Calculated properties

HSE06 hybrid DFT gives orthorhombic TiBrCl in #31 a calculated monolayer energy gap of 2.66 eV.
HSE06 hybrid DFT gives tetragonal Cu2Ca3O4I2 in #139 a calculated monolayer energy gap of 2.15 eV.
HSE06 hybrid DFT predicts that trigonal Nb3SeBr3Cl4 in #156 has a calculated monolayer energy gap of 1.76 eV.